DFT results

With GGA-PBEsol, we obtain for trigonal ZrHf3N2S2 (space group P3m1) a unit cell volume of 113.2 Å³ and a number of formula units Z of 1.
With GGA-PBE, we obtain for hexagonal NbTaN2 (space group P-6m2) a unit cell volume of 87.51 Å³ and a number of atoms in the cell of 8.
Calculations on cubic AlPt2V (space group Fm-3m) with r2SCAN+rVV10 yield a volume of the conventional unit cell of 235.0 Å³ and a number of formula units Z of 4.
With HSE, we obtain for monoclinic Ga4SeS3Te2 (space group Cm) a cell volume (20 atoms) of 539.5 Å³.